Computed values

rev-vdW-DF2 run on MgCl2 (anhydrous magnesium chloride) (R-3m), in the unit cell of FeCl2 finished: average nearest-neighbor distance ⟨d_NN⟩ = 2.461 Å, mean distance between the magnesium site and the 6 closest atoms = 2.461 Å